Task: estimate the PBE result for LaCrO4 (space group I41/amd).
Answer: theoretical electronic band gap 0.00 eV

Q: What does HSE06 give for LaThPSe3 (space group P2_1/m, #11)?
A: The theoretical electronic band gap is 0.26 eV.